Computed values

r2SCAN meta-GGA run on Sr2Pt3AgZn4 (P-4m2) finished: interband part of Im ε(ω) at a photon energy of 3 eV = 9.0, interband part of Im ε(ω) at a photon energy of 5 eV = 3.8
r2SCAN meta-GGA run on PtFe₄Ti₅ (P4/mmm) finished: interband part of Im ε(ω) at a photon energy of 3 eV = 19, interband part of Im ε(ω) at a photon energy of 5 eV = 9.7
r2SCAN meta-GGA run on Ta2Rh3Pt3 (Pmmm) finished: interband part of Im ε(ω) at a photon energy of 0.5 eV = 25, interband part of Im ε(ω) at a photon energy of 0.75 eV = 35, interband part of Im ε(ω) at a photon energy of 1 eV = 48, interband part of Im ε(ω) at a photon energy of 1.25 eV = 37, interband part of Im ε(ω) at a photon energy of 1.5 eV = 23, interband part of Im ε(ω) at a photon energy of 2 eV = 36
r2SCAN meta-GGA run on Rh₂LaGeSi (I4mm) finished: interband part of Im ε(ω) at a photon energy of 0.5 eV = 39, interband part of Im ε(ω) at a photon energy of 0.75 eV = 31, interband part of Im ε(ω) at a photon energy of 1 eV = 27, interband part of Im ε(ω) at a photon energy of 1.25 eV = 21, interband part of Im ε(ω) at a photon energy of 1.5 eV = 17, interband part of Im ε(ω) at a photon energy of 2 eV = 16
r2SCAN meta-GGA run on Sc₈Te₄Se₃S (R3̄m) finished: interband part of Im ε(ω) at a photon energy of 0.5 eV = 65, interband part of Im ε(ω) at a photon energy of 0.75 eV = 26, interband part of Im ε(ω) at a photon energy of 1 eV = 16, interband part of Im ε(ω) at a photon energy of 1.25 eV = 15, interband part of Im ε(ω) at a photon energy of 1.5 eV = 15, interband part of Im ε(ω) at a photon energy of 2 eV = 8.4
r2SCAN+rVV10 run on CuCaBaSb₂ (Cmc2₁) finished: interband part of Im ε(ω) at a photon energy of 3 eV = 9.2, interband part of Im ε(ω) at a photon energy of 5 eV = 7.2
r2SCAN meta-GGA run on SnMn₃ (Pm3̄n) finished: interband part of Im ε(ω) at a photon energy of 3 eV = 11, interband part of Im ε(ω) at a photon energy of 5 eV = 9.3
r2SCAN meta-GGA run on GaTaMn₂ (P4/mmm) finished: interband part of Im ε(ω) at a photon energy of 3 eV = 22, interband part of Im ε(ω) at a photon energy of 5 eV = 12
r2SCAN+rVV10 run on VNbCSe₂ (P3m1) finished: interband part of Im ε(ω) at a photon energy of 3 eV = 14, interband part of Im ε(ω) at a photon energy of 5 eV = 9.4
r2SCAN+rVV10 run on Ba3Pt2Bi4 (C2/m) finished: interband part of Im ε(ω) at a photon energy of 0.5 eV = 18, interband part of Im ε(ω) at a photon energy of 0.75 eV = 12, interband part of Im ε(ω) at a photon energy of 1 eV = 18, interband part of Im ε(ω) at a photon energy of 1.25 eV = 20, interband part of Im ε(ω) at a photon energy of 1.5 eV = 18, interband part of Im ε(ω) at a photon energy of 2 eV = 17
r2SCAN meta-GGA run on Y4Rh3Au (P4/mmm) finished: interband part of Im ε(ω) at a photon energy of 3 eV = 9.1, interband part of Im ε(ω) at a photon energy of 5 eV = 8.2
r2SCAN meta-GGA run on In₂Ba₃Ge₂ (Immm) finished: interband part of Im ε(ω) at a photon energy of 3 eV = 12, interband part of Im ε(ω) at a photon energy of 5 eV = 5.1